DFT-r2SCAN predicts that TmPtSn (space group P6̄2m) has an absorption of a small sphere in water (400 to 700 nm) of 13 μm²/μm³ and an absorption of a small sphere in water (700 to 1350 nm) of 3.0 μm²/μm³.
DFT-r2SCAN gives Pd₁₅CuIn₄ (space group P4/mmm) an absorption of a small sphere in water (400 to 700 nm) of 18 μm²/μm³ and an absorption of a small sphere in water (700 to 1350 nm) of 5.1 μm²/μm³.
DFT-r2SCAN predicts that Sc₄Al₃Sn (space group Pmm2) has an absorption of a small sphere in water (400 to 700 nm) of 21 μm²/μm³ and an absorption of a small sphere in water (700 to 1350 nm) of 7.6 μm²/μm³.
DFT-r2SCAN predicts that MnAl₂ (space group Cmcm) has an absorption of a small sphere in water (400 to 700 nm) of 12 μm²/μm³ and an absorption of a small sphere in water (700 to 1350 nm) of 3.6 μm²/μm³.
DFT-r2SCAN predicts that Sc₆GeAs₃P₂ (space group C2/m) has an absorption of a small sphere in water (400 to 700 nm) of 14 μm²/μm³ and an absorption of a small sphere in water (700 to 1350 nm) of 7.6 μm²/μm³.
DFT-r2SCAN gives LaPtAu (space group Imm2) an absorption of a small sphere in water (400 to 700 nm) of 14 μm²/μm³ and an absorption of a small sphere in water (700 to 1350 nm) of 8.2 μm²/μm³.
DFT-r2SCAN predicts that HfCu₃Zn (space group P2₁/m) has an absorption of a small sphere in water (400 to 700 nm) of 19 μm²/μm³ and an absorption of a small sphere in water (700 to 1350 nm) of 4.2 μm²/μm³.
r²SCAN+rVV10 predicts that Mg₂GeBi (space group R3m) has an absorption of a small sphere in water (400 to 700 nm) of 8.0 μm²/μm³ and an absorption of a small sphere in water (700 to 1350 nm) of 9.8 μm²/μm³.
DFT-r2SCAN predicts that Sc₄SbN₂S (space group P6̄m2) has an absorption of a small sphere in water (400 to 700 nm) of 26 μm²/μm³ and an absorption of a small sphere in water (700 to 1350 nm) of 4.9 μm²/μm³.
DFT-r2SCAN gives MgRuCuGa (space group Pmmm) an absorption of a small sphere in water (400 to 700 nm) of 18 μm²/μm³ and an absorption of a small sphere in water (700 to 1350 nm) of 6.7 μm²/μm³.
r²SCAN+rVV10 predicts that Y₈AuGe₃Te₄ (space group R3̄m) has an absorption of a small sphere in water (400 to 700 nm) of 14 μm²/μm³ and an absorption of a small sphere in water (700 to 1350 nm) of 7.8 μm²/μm³.
DFT-r2SCAN gives Pd8SnSb2 (space group C2/m) an absorption of a small sphere in water (400 to 700 nm) of 21 μm²/μm³ and an absorption of a small sphere in water (700 to 1350 nm) of 5.2 μm²/μm³.
DFT-r2SCAN predicts that KSrB₁₂ (space group Fm3̄m) has an absorption of a small sphere in water (400 to 700 nm) of 4.3 μm²/μm³ and an absorption of a small sphere in water (700 to 1350 nm) of 27 μm²/μm³.
DFT-r2SCAN gives Ni8SbP2 (space group C2/m) an absorption of a small sphere in water (400 to 700 nm) of 18 μm²/μm³ and an absorption of a small sphere in water (700 to 1350 nm) of 6.0 μm²/μm³.
DFT-r2SCAN gives CuAuZn₂ (space group I4̄m2) an absorption of a small sphere in water (400 to 700 nm) of 16 μm²/μm³ and an absorption of a small sphere in water (700 to 1350 nm) of 2.7 μm²/μm³.
DFT-r2SCAN predicts that HfNiRhAu (space group Pmmm) has an absorption of a small sphere in water (400 to 700 nm) of 7.4 μm²/μm³ and an absorption of a small sphere in water (700 to 1350 nm) of 1.7 μm²/μm³.